{"formula": "Hf3SiO8", "sg": "Immm, orthorhombic", "xc": "GGA-PBEsol", "calculated direct band gap [eV]": 2.682}